Computed values

BaCdBe2Cl8 (R-3) | r2SCAN meta-GGA | band gap Eg neglecting spin-orbit coupling (r2SCAN): 4.76 eV
Fm-3m Cu(100) on Fm-3m ScS(100) | r2SCAN+rVV10 | work of separation W_sep: 1.63 J m-2 | smallest cross-interface atomic separation: 2.40 Å | contact potential: 1.86 eV